Calculated properties

Formula & Symmetry & Method & Remark & Result \\
\hline
Ag2 Al2 Zn3 & C2/m, #12 & r2SCAN & - & volume of the unit cell (Z = 2) 219.1 Å³ \\
Mo & - & PBE & - & volume of the unit cell 31.55 Å³; number of atoms in the cell 2 \\
Ag1 F3 Li1 & Im$\bar{3}$, #204 & r2SCAN & - & volume of the unit cell (40 atoms) 435.2 Å³ \\
As1 Sb1 & R$\bar{3}$m, #166 & r2SCAN+rVV10 & - & volume of the unit cell (hexagonal axes) 313.9 Å³; number of formula units Z 6 \\
Ga4 Ge1 Sb2 Te1 & I$\bar{4}$2m, #121 & HSE06 & - & volume of the unit cell (16 atoms) 446.0 Å³; volume per atom 27.87 Å³ \\
As1 Ca1 P2 & C2/m, #12 & PET-OMAD-S (machine-learned potential) & - & volume of the unit cell (Z = 4) 324.5 Å³; volume per atom 20.28 Å³ \\
SnSi & P63mc & r2SCAN+rVV10 & - & volume of the unit cell 107.8 Å³; number of formula units Z 2 \\
Cr2 F6 Li1 & C2/c, #15 & r2SCAN+U & - & volume of the unit cell (36 atoms) 398.9 Å³ \\
Ge1 Si5 W3 & Fmm2, #42 & SevenNet-0 (machine-learned potential) & - & volume of the unit cell (Z = 4) 503.3 Å³ \\
Cu2In3Ga3P4S4 & I222 & SOGGA11 & - & volume of the unit cell 689.1 Å³; number of formula units Z 2 \\
Li3 Sb1 & P6$_3$/mmc, #194 & PET-OMat-S (machine-learned potential) & - & volume of the unit cell (8 atoms) 158.5 Å³ \\
Hg1 Pb1 S2 & P$\bar{4}$m2, #115 & N12 & - & volume of the unit cell 120.7 Å³; number of formula units Z 1 \\
As2 Pt1 S6 Tl2 & P$\bar{3}$, #147 & rev-vdW-DF2 & - & volume of the unit cell (Z = 1) 262.4 Å³ \\
Au2 Bi1 Ge1 & R$\bar{3}$m, #166 & r2SCAN & - & volume of the unit cell (hexagonal axes, Z = 3) 265.2 Å³ \\
Ag1 Co1 F6 & P$\bar{1}$, #2 & B3LYP & - & volume of the unit cell (Z = 1) 118.7 Å³ \\
Al1 Au2 Hf1 & Fm$\bar{3}$m, #225 & vdW-DF3-opt2 & - & volume of the unit cell (16 atoms) 283.8 Å³ \\
NaNb2Se4 & P3m1 & r2SCAN+rVV10 & - & volume of the unit cell 153.2 Å³; number of atoms in the cell 7 \\
F4 Li2 Zn1 & C2/m, #12 & r2SCAN & - & volume of the unit cell (14 atoms) 158.9 Å³ \\
Sc1 Sr1 Te4 Y1 & Pnma, #62 & r2SCAN+rVV10 & - & volume of the unit cell 906.1 Å³; number of formula units Z 4 \\
ZrSn2S2Se4 & P3m1 & r2SCAN+D3(BJ) & - & volume of the unit cell 225.0 Å³; number of atoms in the cell 9; volume per atom 25.00 Å³ \\
Mg1 Ni4 Zn8 & I4/mmm, #139 & r2SCAN & - & volume of the unit cell 347.9 Å³; number of atoms in the cell 26; volume per atom 13.38 Å³ \\
BeZn3S3Se & R3m & PET-MAD-S 1.6 (machine-learned potential) & - & volume of the unit cell (hexagonal axes, Z = 3) 457.2 Å³ \\
Cu3 Ge1 Nb1 O11 Ta2 & C2/c, #15 & r2SCAN+U & - & volume of the unit cell 802.1 Å³; number of atoms in the cell 72 \\
Cu2 Ni1 & Fm$\bar{3}$m, #225 & revPBE & - & volume of the unit cell (Z = 4) 170.6 Å³ \\
As1 Li8 N7 Zr4 & P3m1, #156 & r2SCAN & - & volume of the unit cell (Z = 1) 226.8 Å³ \\
rock-salt InSb & Fm-3m & PBEsol & - & volume of the unit cell 219.9 Å³; number of formula units Z 4; volume per atom 27.48 Å³ \\
Br1 Cl3 O4 Si3 & C2, #5 & PBE0 & - & volume of the unit cell 1286 Å³; number of atoms in the cell 44; volume per atom 29.22 Å³ \\
Co1 Ti3 & P6$_3$/mmc, #194 & HSE12s & doubtful: it relaxed to a cell whose proportions differ from the given one's by over 8% & volume of the unit cell 117.6 Å³; number of atoms in the cell 8 \\
MgSn2O3 & P21/m & PBE & - & volume of the unit cell 241.4 Å³; number of atoms in the cell 12 \\
Ag3 Co4 & I4/mmm, #139 & SevenNet-l3i5 (machine-learned potential) & - & volume of the unit cell 197.0 Å³; number of atoms in the cell 14 \\
Nb3 Ta2 & Fmmm, #69 & LDA & - & volume of the unit cell 347.5 Å³; number of formula units Z 4; volume per atom 17.38 Å³ \\
In1 N1 Ti1 Zr1 & P6$_3$mc, #186 & HSE06 & - & volume of the unit cell 125.4 Å³; number of atoms in the cell 8 \\